Simulation summary

DFT-PBE run on Ti2CuAl (P4/mmm) finished: formation energy = -0.2 eV per atom